When the interface of β-Al0.25In0.25Ga1.5O3 with β-AlIn0.25Ga0.75O3, coherently strained to (001)-oriented β-Ga2O3 is calculated with a dielectric-dependent hybrid + spin-orbit coupling, the electron barrier from the first layer into the second is 0.536 eV, the theoretical first layer's gap is 5.036 eV and the theoretical second layer's gap is 5.706 eV. We ran HSE06 + spin-orbit coupling on the interface of Zn0.3125Cd0.6875Se with Zn0.25Cd0.4375Mg0.3125S0.6875Se0.3125, coherently strained to (001)-oriented InP and found that its electron barrier from the first layer into the second is 0.413 eV, its hole barrier from the first layer into the second is 0.507 eV, its theoretical first layer's gap is 1.56 eV and its theoretical second layer's gap is 2.48 eV. When the interface of ZnS0.25Se0.0625Te0.6875 with Hg0.6875Cd0.3125S, coherently strained to (110)-oriented InP is calculated with HSE06 + spin-orbit coupling, the electron barrier from the first layer into the second is -1.503 eV, the hole barrier from the first layer into the second is 0.493 eV, the theoretical first layer's gap is 1.823 eV and the theoretical second layer's gap is 0.813 eV. When the interface of Al0.8125Ga0.1875Sb with AlAs0.0625Sb0.9375, coherently strained to (001)-oriented Al0.8125Ga0.1875Sb is calculated with HSE06 + spin-orbit coupling, the electron barrier from the first layer into the second is -0.052 eV, the hole barrier from the first layer into the second is 0.101 eV, the theoretical first layer's gap is 1.442 eV and the theoretical second layer's gap is 1.490 eV. We ran HSE06 + spin-orbit coupling on Si0.125Ge0.875/Ge on Ge0.90625Sn0.09375(001) and found that its electron barrier from the first layer into the second is -0.055 eV, its hole barrier from the first layer into the second is -0.066 eV, its theoretical first layer's gap is 0.627 eV and its theoretical second layer's gap is 0.506 eV. We ran HSE06 + spin-orbit coupling on the interface of In0.0625Al0.0625Ga0.875As with GaAs, coherently strained to (001)-oriented GaAs and found that its electron barrier from the first layer into the second is 0.0446 eV, its hole barrier from the first layer into the second is -0.00412 eV, its theoretical first layer's gap is 1.26 eV and its theoretical second layer's gap is 1.30 eV. When the interface of β-In0.25Ga1.75O3 with β-AlGaO3, coherently strained to (010)-oriented β-Ga2O3 is calculated with a dielectric-dependent hybrid + spin-orbit coupling, the electron barrier from the first layer into the second is 1.287 eV, the theoretical first layer's gap is 4.846 eV and the theoretical second layer's gap is 6.116 eV. We ran HSE06 + spin-orbit coupling on Zn0.0625Cd0.9375Se/Cd0.5Mg0.5Se0.5Te0.5 on Zn0.125Cd0.875Se(001) and found that its electron barrier from the first layer into the second is 0.795 eV, its hole barrier from the first layer into the second is -0.332 eV, its theoretical first layer's gap is 1.41 eV and its theoretical second layer's gap is 1.87 eV.